Calculations on La4ZnTe3 (Cmmm) with r²SCAN, for the best-conducting or the mean polarisation (remark: above a zero of ε1 at 0.75 eV that is too damped to count) yield a lowest plasmon energy for the most conductive or the average polarisation of 10.60 eV. Calculations on NiRh3Si8 (Pm-3m) with r²SCAN, for the best-conducting or the mean polarisation (remark: above a zero of ε1 at 0.57 eV that is too damped to count) yield a lowest plasmon energy for the most conductive or the average polarisation of 20.56 eV. Calculations on NaMgPdAgBiSb (R3m) with r²SCAN+rVV10, for the best-conducting or the mean polarisation yield a lowest plasmon energy for the most conductive or the average polarisation of 2.19 eV. With r²SCAN, for the best-conducting or the mean polarisation, we obtain for MnAl2 (I4/mmm) (remark: above a zero of ε1 at 1.76 eV that is too damped to count) a lowest plasmon energy for the most conductive or the average polarisation of 18.04 eV. With r²SCAN, for the best-conducting or the mean polarisation, we obtain for La2Bi2O7 (Fd-3m) a lowest plasmon energy for the most conductive or the average polarisation of 0.91 eV. With r²SCAN+rVV10, for the best-conducting or the mean polarisation, we obtain for LiHf4Te8 (C2/m) a lowest plasmon energy for the most conductive or the average polarisation of 0.72 eV. With r²SCAN, for the best-conducting or the mean polarisation, we obtain for CaLa2Bi2 (I4/mmm) (remark: above a zero of ε1 at 0.85 eV that is too damped to count) a lowest plasmon energy for the most conductive or the average polarisation of 11.91 eV. With PBEsol, for the best-conducting or the mean polarisation, we obtain for Sr3LaO4 (Pm-3m) (wavelength: 555, thickness: 200) a lowest plasmon energy for the most conductive or the average polarisation of 1.74 eV and an interband onset energy (interband ε₂ = 1, best-conducting or average polarisation) of 0.73 eV.